DFT results

TiRe3N6 [P63/mcm] by r2SCAN (remark: the magnetic order is undecided) → magnetic moment per formula unit 0.00 μB
BiLaTe$_{3}$Y$_{3}$ [Pm$\bar{3}$m, No. 221] by r2SCAN → magnetic moment per formula unit 0.00 μB
Ca$_{2}$IrK$_{2}$O$_{6}$ [C2/m, No. 12] by r2SCAN → magnetic moment per formula unit 0.00 μB
Zn2As2O7 [C2/m] by r2SCAN → magnetic moment per formula unit 0.00 μB
Ba$_{6}$I$_{3}$RhTe$_{2}$ [C2/m, No. 12] by r2SCAN+rVV10 → magnetic moment per formula unit 0.98 μB
Au$_{3}$Co$_{3}$Sn$_{2}$ [R3m, No. 160] by LAK (remark: another spin order may be lower) → magnetic moment per formula unit 5.74 μB
Cs$_{2}$F$_{6}$LuRb [P2$_{1}$/c, No. 14] by r2SCAN → magnetic moment per formula unit 0.00 μB
Ta3O2 [Aem2] by HSE06 → magnetic moment per formula unit 0.00 μB
C$_{2}$Ca [R$\bar{3}$m, No. 166] by r2SCAN → magnetic moment per formula unit 0.00 μB
CrN$_{3}$NbZr [I4mm, No. 107] by r2SCAN (remark: another spin order may be lower) → magnetic moment per formula unit 2.92 μB
CRe$_{2}$Si$_{2}$Th$_{2}$ [C2/m, No. 12] by r2SCAN → magnetic moment per formula unit 0.00 μB
O$_{6}$PbZr$_{2}$ [Pc, No. 7] by r2SCAN → magnetic moment per formula unit 0.00 μB
GePdSb [P2$_{1}$3, No. 198] by r2SCAN+rVV10 → magnetic moment per formula unit 0.00 μB
MnPd$_{7}$ [I4/mmm, No. 139] by r2SCAN → magnetic moment per formula unit 0.00 μB
Mg7In4 [C2/m] by r2SCAN → magnetic moment per formula unit 0.00 μB
Tl2CdNiF6 [Fm-3m] by r2SCAN+U → magnetic moment per formula unit 0.00 μB
MnBe4Al [P-6m2] by r2SCAN → magnetic moment per formula unit 0.00 μB
Al$_{3}$Fe$_{7}$ [P4/mmm, No. 123] by r2SCAN → magnetic moment per formula unit 0.00 μB
SrGa2Te2Se2 [Cccm] by HSE06 → magnetic moment per formula unit 0.00 μB
Bi$_{2}$Pb$_{2}$Pr$_{5}$ [Cmce, No. 64] by r2SCAN (remark: 4f moments left out; the magnetic order is undecided) → magnetic moment per formula unit 0.85 μB
Al$_{2}$CrGe [I4/mmm, No. 139] by r2SCAN → magnetic moment per formula unit 0.00 μB
BaGa2BiAs [P21/m] by r2SCAN+rVV10 → magnetic moment per formula unit 0.00 μB
BiCo$_{2}$GaO$_{5}$ [Pbca, No. 61] by r2SCAN+U+rVV10 → magnetic moment per formula unit 0.00 μB
CoIrZr$_{2}$ [R$\bar{3}$m, No. 166] by PBEsol → magnetic moment per formula unit 0.00 μB